DFT results

| Compound | Space group | Functional | Result |
|---|---|---|---|
| Rb2CeSc2Se6 | C2/m | r2SCAN+rVV10 | 4p orbital population per Rb atom (occupied states) 6.0; occupied Rb 4p band centre relative to the VBM -10.50 eV; 5d orbital population per Ce atom (occupied states) 2.2; 4f orbital population per Ce atom (occupied states) 1.0; occupied Ce 4f band centre relative to the VBM -0.64 eV; 3d orbital population per Sc atom (occupied states) 1.6 |
| PdCoY2Ge4 | Amm2, #38 | DFT (r2SCAN) | calculated bandgap 0.00 eV |